DFT results

Crystal	Space group	Method	Result
monoclinic InBi2Na3S6	#12	r2SCAN shifted to the HSE06 gap with spin–orbit coupling	static refractive index n(0) 2.81; clamped-ion dielectric permittivity ε(∞) 7.91; index of refraction at 589 nm 3.31; birefringence Δn at long wavelengths 0.260; birefringence (λ = 589 nm) 0.468; absorption threshold for vertical transitions at α = 1 μm⁻¹ 2.26 eV
triclinic C12H16BrFN2Pd	#2	r2SCAN+rVV10 shifted to the HSE06 gap	static refractive index n(0) 1.76; clamped-ion dielectric permittivity ε(∞) 3.10; index of refraction at 589 nm 1.80; birefringence Δn at long wavelengths 0.280; birefringence (λ = 589 nm) 0.319; V_d 26